Dy₂B₄C (space group #71) | r2SCAN+SOC (remark: The undoped crystal's own electrons and holes change the coefficient by 10 μV/K or more up to 10²¹ per cm³ at 300 K, up to 10²¹ at 600 K and up to 10²¹ at 900 K, and the second set's often at heavier doping and lower temperature too. Those values, of which some even have their sign reversed, hang on the overlap, and on giving electrons and holes the same relaxation time. r2SCAN can close a real gap) | undoped conductivity over relaxation time (a, 300 K): 490 ×10¹⁸ per Ω m s | undoped conductivity over relaxation time (a, 600 K): 490 ×10¹⁸ per Ω m s | undoped conductivity over relaxation time (a, 900 K): 490 ×10¹⁸ per Ω m s | undoped conductivity over relaxation time (b, 300 K): 290 ×10¹⁸ per Ω m s | undoped conductivity over relaxation time (b, 600 K): 290 ×10¹⁸ per Ω m s | undoped conductivity over relaxation time (b, 900 K): 280 ×10¹⁸ per Ω m s
TiMoB2 (space group Amm2) | DFT-r2SCAN (remark: metallic, and in good metals electrons carry most of the heat) | electronic thermal conductivity by Wiedemann Franz at 300 K (PBEsol): 56 W/(m K) | bulk over shear modulus: 1.22 | longitudinal sound speed: 9.28 km/s | transverse sound speed: 5.81 km/s | mean sound speed: 6.40 km/s | Debye temperature: 877 K | minimum lattice thermal conductivity: 2.5 W/(m K)
Mg₅HfPd₆ (space group #71) | DFT-r2SCAN | mean Bader basin volume (Mg): 5.6 Å³ | mean Bader basin volume (Hf): 13.4 Å³ | mean Bader basin volume (Pd): 25.6 Å³
C4H3N3O (space group Pna21) | r2SCAN+rVV10 shifted to the HSE06 gap | onset of direct absorption at 1 per μm: 4.43 eV | calculated onset above band gap: 0.01 eV | onset of direct absorption at 10 per μm: 4.43 eV | direct absorption at 589 nm: 0.00 per μm | efficiency of an ideal solar cell 0.5 μm thick by direct absorption: 0.0 %
SrCaZn2Cl8 (space group I-4) | DFT-PBEsol | electron effective mass: 0.40 m_e
Ti2RhNiAg2Al2 (space group Fmm2) | DFT-HSE06 | density of states within about 0.4 eV of the Fermi level: 0.394 states/eV per atom
In7Te10 (space group R32) | DFT-r2SCAN | powder d: 19.3 pm/V | largest d with pump and harmonic polarised alike: 27.9 pm/V | Miller ratio: 0.047 pm/V
SrZn₂O₃ (space group #31) | r2SCANh | formation energy: -2.03 eV/atom
C₁₄H₂₀N₂S₂ (space group #14) | r2SCAN+rVV10 | distance to the next valence band: 0.00 eV
purple plague (AuAl₂) (space group #225), (311) slab, 12.7 Å thick film | DFT-PBEsol | work function: 4.65 eV
BaPtSb (space group #194) | DFT-r2SCAN | volume: 29.9 Å³/atom
SnPbGe₃Si₃ (space group #6), under biaxial strain of -1.6% in the (001) plane | GFN1-xTB (tight binding) | energy relative to the unstrained cell: 3.792 meV/atom | mean in-plane stress, positive in tension: -1.413 GPa
amorphous Ge25Sb15Te60 | r2SCAN with HSE06's shift (remark: a learned potential made the glass) | refractive index at 1550 nm: 4.714
TiAg2Pt (space group P4/mmm) | vdW-DF-C09 (remark: doubtful: it includes the strain energy of another functional's geometry) | formation energy: -0.15 eV/atom
Au₂BiTe (space group #166) | r2SCAN+rVV10 | shear modulus: 18.5 GPa | Young's modulus: 51.9 GPa | Poisson ratio: 0.40 | density: 12.4 g/cm³ | hydrostatic bulk modulus: 89.2 GPa | universal anisotropy index: 13
K₂ZnO₂ (space group #72) | DFT-r2SCAN | static dielectric constant: 11.9
Cu3Mn(PO4)4 (space group Pm) | r2SCAN+U | site moments (Mn): 3.19 μB
La2IrPtZn (space group P4/nmm) | DFT-r2SCAN | states at Fermi level with spin-orbit coupling: 0.43 per eV per atom | cohesive energy with spin-orbit coupling: 4.95 eV/atom
BaYCo₄P₄ (space group #123) | DFT-r2SCAN | magnetic moment: 0.30 μB/atom
La6TaO12 (space group R-3) | DFT-r2SCAN | rms displacement at 298 K (La, c): 0.075 Å | rms displacement at 298 K (La, perpendicular to c): 0.081 Å | rms displacement at 298 K (Ta, c): 0.066 Å | rms displacement at 298 K (Ta, perpendicular to c): 0.067 Å | rms displacement at 298 K (O, c): 0.093 Å | rms displacement at 298 K (O, perpendicular to c): 0.093 Å
In₅Bi₃ (space group #65) | r2SCAN+rVV10 | reflectance (450 nm): 84 % | reflectance (550 nm): 81 % | reflectance (633 nm): 81 % | reflectance (650 nm): 82 %
C₁₇H₁₄O₃S (space group #2) | r2SCAN+rVV10 shifted to the HSE06 gap | refractive index at long wavelengths: 1.81 | electronic permittivity: 3.27 | refractive index at 589 nm: 1.87 | birefringence at long wavelengths: 0.418 | birefringence at 589 nm: 0.488 | Abbe number: 17
Li8Nb2O9 (space group P-1) | DFT-r2SCAN | depth of the self-trapped electron's level: 1.31 eV | electron self-trapping energy: 0.41 eV | depth of the level of an electron self-trapped on Nb: 1.31 eV
zirconyl fluoride (space group #29) | r2SCAN+rVV10 (remark: without LO-TO splitting) | highest zone-center phonon: 748 cm-1
low-temperature argyrodite Cu₈GeS₆ | DFT-r2SCAN | elastic constant (C44): 28.7 GPa | elastic constant (C55): 33.0 GPa | elastic constant (C66): 26.3 GPa
tricobalt tellurate (space group #146) | r2SCAN+U | Curie Weiss temperature: -34 K
HfNb₂Re₃ (space group #123) | DFT-r2SCAN | plasma frequency: 5.78 eV | rms Fermi velocity: 5.75 ×10⁵ m/s | resistivity times mean free path: 9.73 ×10⁻¹⁶ Ω m² | lowest plasma frequency: 5.42 eV | highest plasma frequency: 5.95 eV | resistivity times mean free path along best axis: 9.36 ×10⁻¹⁶ Ω m²
cubic Laves phase GdFe₂ | DFT-r2SCAN | field gradient Vzz (Gd): 0.00 ×10²¹ V/m² | field gradient Vzz (Fe): -6.24 ×10²¹ V/m² | field gradient's asymmetry (Fe): 0.00
YCu₂O₄ (space group #88) | DFT-r2SCAN | rms displacement at 298 K (Y, c): 0.060 Å | rms displacement at 298 K (Y, perpendicular to c): 0.066 Å | rms displacement at 298 K (Cu, c): 0.057 Å | rms displacement at 298 K (Cu, perpendicular to c): 0.069 Å | rms displacement at 298 K (O, c): 0.066 Å | rms displacement at 298 K (O, perpendicular to c): 0.078 Å
YNiAl₅ (space group #123) | MACE-MPA-0 (machine-learned potential) | lowest optical phonon at the zone centre (negative if imaginary): 137.7 cm⁻¹
Y₆Ge₃Se₂S (space group #12) | SevenNet-l3i5 (machine-learned potential) (remark: without LO-TO splitting) | highest zone-center phonon: 195 cm-1
TlBS2 (space group R-3m), at 600 K | DFT-r2SCAN | median speed (heat carriers along the worst direction): 1.3 km/s | median lifetime (heat carriers along the worst direction): 4.5 ps